Simulation summary

Crystal & Symmetry & System & Functional & Remark & Result \\
\hline
AgMg$_{2}$InS$_{4}$ & I$\bar{4}$2m & - & DFT (r2SCAN) & - & elastic constant (C11) 73.8 GPa; elastic constant (C12) 53.5 GPa; elastic constant (C13) 52.5 GPa; elastic constant (C33) 70.0 GPa; elastic constant (C44) 26.1 GPa; elastic constant (C66) 26.9 GPa \\
Li$_{2}$CrHfS$_{4}$ & P2/m & - & DFT (r2SCAN) & - & mean Bader charge (Li) 0.91 e; mean Bader charge (Cr) 1.26 e; mean Bader charge (Hf) 2.24 e; mean Bader charge (S) -1.33 e \\
bcc Na(111)/rhombohedral Pt$_{3}$Te$_{4}$(0001) junction, coincidence cell 2 & - & - & r2SCAN+rVV10 & - & work of separation 1.01 J/m²; shortest distance across 2.94 Å; contact potential -2.09 eV \\
K2NaThF8 & Pmmm & - & DFT (r2SCAN) & - & electron mass (along b) 5.7 m_e \\
wurtzite AlN & P63mc & Ti on Al's site next to Zn on Al's site & PBE0 & - & transition level above valence band (+1/0) 0.76 eV; transition level above valence band (0/-1) 4.48 eV \\
NaRaTiNbO$_{6}$ & F$\bar{4}$3m & - & DFT (r2SCAN) & - & nearest neighbours (Ti–O) 1.99 Å; nearest neighbours (Nb–O) 2.01 Å; nearest neighbours (Na–O) 2.83 Å; nearest neighbours (Ra–O) 2.83 Å \\
Ag3GeF7 & Cm & - & DFT (r2SCAN) & signs depend on the cell's orientation & piezoelectric stress coefficient (e31) -0.33 C/m²; piezoelectric stress coefficient (e32) -0.06 C/m²; piezoelectric stress coefficient (e33) -0.50 C/m²; piezoelectric stress coefficient (e35) 0.10 C/m² \\
Pb$_{6}$B$_{10}$O$_{21}$ & P$\bar{1}$ & lead monovacancy, site 2i at 0.34 0.14 0.7 & r2SCAN with HSE06 band edges & further charges may be stable & zero phonon line (electron capture at charge -1) 2.99 eV; relaxation energy (electron capture at charge -1) 1.19 eV; mean phonon energy (electron capture at charge -1) 96 meV; classical barrier to nonradiative capture (electron capture at charge -1) 0.69 eV; emission peak if radiative (electron capture at charge -1) 1.80 eV; emission width at 300 K (electron capture at charge -1) 0.82 eV \\
MgGa$_{2}$GeN$_{4}$ & I$\bar{4}$2m & gallium on the germanium site & r2SCAN with HSE06 band edges & further charges may be stable & zero phonon line (electron capture at charge 0) 2.61 eV; relaxation energy (electron capture at charge 0) 0.48 eV; mean phonon energy (electron capture at charge 0) 61 meV; lower bound on the Huang Rhys factor (electron capture at charge 0) 7.9; classical barrier to nonradiative capture (electron capture at charge 0) 2.35 eV; emission peak if radiative (electron capture at charge 0) 2.13 eV \\
BiAlF6 & R-3 & holes & r2SCAN + spin-orbit coupling & The holes are so heavy that they may hop rather than move in bands, which the calculation assumes & Seebeck coefficient at 600 K (doping 1e+18 per cm³) 816 μV/K; Seebeck coefficient at 600 K (doping 1e+19 per cm³) 618 μV/K; Seebeck coefficient at 600 K (doping 1e+20 per cm³) 419 μV/K; Seebeck coefficient at 600 K (doping 1e+21 per cm³) 220 μV/K \\
O'3-NaNiO2 & C2/m & - & r2SCAN+DMFT at 600 K & - & magnetic ions' share of the states at the poorer edge of the gap by DMFT, taken as 0 if there is no gap or a wide band sets it 54 % \\
La5SbSe4 & I4/mmm & - & r2SCAN+rVV10 & - & volume 30 Å³/atom \\
P212121 As2O5(101) on P41212 SiO2(101) & - & - & r2SCAN+rVV10 with HSE06 band edges & - & valence offset (film less substrate) 0.847 eV; conduction offset (film less substrate) -2.92 eV \\
Sr2Cu2CoAlO7 & Ima2 & - & r2SCAN+U & - & electrons per atom (filled shells, Cu 3d) 9.2; band centre from the valence band top (filled shells, Cu 3d) -3.86 eV; electrons per atom (filled shells, Co 3d) 6.9; band centre from the valence band top (filled shells, Co 3d) -4.44 eV; electrons per atom (filled shells, Al 3p) 0.7; band centre from the valence band top (filled shells, Al 3p) -4.48 eV \\
ordered TaMo$_{0.5}$W$_{1.5}$ & Cmmm & - & MACE-MPA-0 (machine-learned potential) & - & lowest optical phonon at the zone centre (negative if imaginary) 59.22 cm⁻¹ \\
langasite-type strontium niobium gallium silicate & - & - & DFT (r2SCAN) & - & bulk modulus 104 GPa \\